Simulation summary

At the PBEsol+DMFT level, monoclinic Cu₃Ni₃Sn₂ in Pm, no. 6 ((010) biaxial strain, ε = -2.4%) shows a coefficient of the T-linear term in the electronic heat capacity of 9.528 mJ/(mol K²).